Simulation summary

tetragonal Ga₂Hf (space group I4₁/amd), (116) surface plane
functional: r²SCAN
adsorption energy E_ads of H at the r2SCAN level: -0.57 eV
adsorption energy E_ads of N at the r2SCAN level: -1.59 eV
difference in adsorption energies (H minus N) at the r²SCAN level: 1.02 eV

tetragonal Cs₂I (space group P4₂/mnm), (110) surface plane, slab: large
functional: r²SCAN
adsorption energy E_ads of H at the r2SCAN level: -0.44 eV
CH₃ adsorption energy (r2SCAN): 0.34 eV
r2SCAN adsorption energy of H relative to that of CH₃: -0.78 eV

tetragonal BePt (space group P4/mmm), (101) surface plane, slab: large
functional: r²SCAN
adsorption energy E_ads of H at the r2SCAN level: -0.46 eV
adsorption energy E_ads of S at the r2SCAN level: -1.61 eV
difference in adsorption energies (H minus S) at the r²SCAN level: 1.15 eV

hexagonal CHf₂Sb (space group P6₃/mmc), (0001) surface plane
functional: r²SCAN
adsorption energy E_ads of H at the r2SCAN level: -1.55 eV
adsorption energy E_ads of N at the r2SCAN level: -2.98 eV
difference in adsorption energies (H minus N) at the r²SCAN level: 1.43 eV

tetragonal Au₄Li₂Y (space group I4/mmm), (110) surface plane, slab: large
functional: r²SCAN
adsorption energy E_ads of H at the r2SCAN level: -0.06 eV
adsorption energy E_ads of S at the r2SCAN level: -1.90 eV
difference in adsorption energies (H minus S) at the r²SCAN level: 1.84 eV